{"formula": "BaCr2O4", "sg": "Pmmn", "xc": "r²SCAN+U", "energy liberated by reaction with solid H2O [eV per molecule]": 0.30}